Simulation summary

| Formula | Symmetry | Method | Volume of the unit cell [Å³] | Number of formula units Z | Volume per atom [Å³] |
|---|---|---|---|---|---|
| niobium monoarsenide | I41md | PBEsol | 137.0 | 4 | 17.13 |